First-principles data

Crystal & Space group & System & Method & Remark & Formation enthalpy [eV] \\
\hline
Pt3ZnO6 & Cmmm & neutral vacancy on the O sublattice, crystallographic site 8p (0.21, 0.37, 0), O-rich environment & DFT (r2SCAN) & - & 2.52 \\
Zr2Hf3S6Se4 & P3m1 & neutral vacancy on the Hf sublattice (next to 6 Se), supercell size: 45 atoms, reference: pure elements & DFT (LDA) & doubtful: it includes the strain energy of another functional's geometry & 7.48 \\